Computed values

MgTe2O5(001) [Pbcn] covered by GeTe(11-20) [R3m] by r2SCAN+rVV10 with HSE06 band edges -> Ec(GeTe) - Ec(MgTe2O5) -1.99 eV
LiS2Sb (R-3), neutral Va_S center (6-fold site), 48-atom cell by HISS -> calculated largest Eg near the Fermi energy 1.643 eV, calculated ε(lowest unoccupied) − ε(highest occupied) 1.643 eV